Calculated properties

r2SCAN run on AgAuTa2S4 in P-3m1 finished: electronic density of states at the Fermi level N(E_F) = 0.12 per eV per atom
r2SCAN run on Ni2RhIr3 in C2/c, #15 finished: electronic density of states at the Fermi level N(E_F) = 1.08 per eV per atom
r2SCAN run on Cr4Rh4Pt5 in I4/m, #87 finished: electronic density of states at the Fermi level N(E_F) = 0.95 per eV per atom
r2SCAN run on SrCaPdAu in F-43m, #216 finished: electronic density of states at the Fermi level N(E_F) = 0.54 per eV per atom
r2SCAN run on Ni5Si in Cm, #8 finished: electronic density of states at the Fermi level N(E_F) = 1.10 per eV per atom
r2SCAN run on Y4Au3Ga in Pmm2 finished: electronic density of states at the Fermi level N(E_F) = 0.69 per eV per atom
r2SCAN run on TaPd3Au2 in Cmmm, #65 finished: electronic density of states at the Fermi level N(E_F) = 0.34 per eV per atom
r2SCAN run on Sr2AuZn in Amm2, #38 finished: electronic density of states at the Fermi level N(E_F) = 0.63 per eV per atom
r2SCAN run on MoRh2Ir in Cmcm, #63 finished: electronic density of states at the Fermi level N(E_F) = 0.73 per eV per atom
r²SCAN+rVV10 run on AgSb in Cmcm, #63 finished: electronic density of states at the Fermi level N(E_F) = 0.37 per eV per atom
r2SCAN run on FePt5 in P-62m, #189 finished: electronic density of states at the Fermi level N(E_F) = 0.68 per eV per atom
r2SCAN run on Mg4Al3 in P63/m, #176 finished: electronic density of states at the Fermi level N(E_F) = 0.45 per eV per atom